DFT results

rhombohedral Zr₃Co₁₁Cd₂B₂ in R3̄m, rhombohedral was studied in r2SCAN, where its volume of the unit cell (hexagonal axes, Z = 3) equals 682.0 Å³ and its volume per atom equals 12.63 Å³.
trigonal Ni₃AgAl₆ in P3̄m1, trigonal was studied in r2SCAN, where its conventional cell volume equals 289.8 Å³ and its number of formula units Z equals 2.
Within PBEsol, tetragonal SrLiZnAs₂ in I4̄m2, tetragonal is found to have a unit cell volume (10 atoms) of 202.2 Å³.
Within PBEsol, gamma-MgH2 in Pbcn is found to have a volume of the unit cell (Z = 4) of 117.7 Å³.
tetragonal Cu₂RuS₃ in I4/mmm, tetragonal was studied in r2SCAN+rVV10, where its volume of the unit cell (Z = 2) equals 175.2 Å³.
tetragonal CsGeI₃ (cesium germanium iodide) in P4/mbm, tetragonal was studied in LDA (remark: doubtful: differences from other cells or methods may come from unequal k-meshes, smearings or other settings), where its unit cell volume equals 389.6 Å³ and its number of atoms in the cell equals 10.
LiLaCdAs2 in Pmmm was studied in PBEsol, where its cell volume (5 atoms) equals 105.7 Å³.
rhombohedral ScSI in R3̄m, rhombohedral was studied in optB86b-vdW, where its unit-cell volume (hexagonal axes) equals 489.4 Å³ and its number of formula units Z equals 6.
Within r2SCAN, cadmium germanium phosphide chalcopyrite is found to have a volume of the unit cell of 359.5 Å³ and a number of atoms in the cell of 16.
Within r2SCAN, tetragonal K₃Cd₂Cl₇ in I4/mmm, tetragonal is found to have a volume of the conventional unit cell of 696.2 Å³ and a number of formula units Z of 2.
cubic TiAu₂Ga in Fm3̄m, cubic was studied in PET-OMAD-S (machine-learned potential), where its cell volume V equals 259.6 Å³ and its number of atoms in the cell equals 16.
monoclinic RaBaPb in Pm, monoclinic was studied in r2SCAN+rVV10, where its unit cell volume (Z = 4) equals 554.3 Å³ and its volume per atom equals 46.19 Å³.
Within r2SCAN+rVV10, rhombohedral RbNaLu₂O₄ in R3̄m, rhombohedral is found to have a unit cell volume (hexagonal axes, 24 atoms) of 348.2 Å³.
Within HSE06+D3, rhombohedral KLuS₂ (potassium lutetium sulfide) in R3̄m, rhombohedral is found to have a cell volume (hexagonal axes, 12 atoms) of 284.0 Å³.
Within r2SCAN+U, rhombohedral Mg₄CdZnNiO₇ in R3m, rhombohedral is found to have a cell volume (hexagonal axes) of 414.1 Å³ and a number of formula units Z of 3.
Within PBEsol, monoclinic Mg₆BiSb₃ in Cm, monoclinic is found to have a volume of the conventional unit cell of 524.6 Å³, a number of atoms in the cell of 20 and a volume per atom of 26.23 Å³.